With r2SCAN meta-GGA, we obtain for Cu9Mg2Y in P63/mmc a product of resistivity and electron mean free path along the least favourable axis of 20.0 ×10⁻¹⁶ Ω m².
With r2SCAN meta-GGA, we obtain for Zn4Pd5Ti in P4/mmm a nearest-neighbour Pd–Zn distance of 2.63 Å and a nearest-neighbour Ti–Pd distance of 2.76 Å.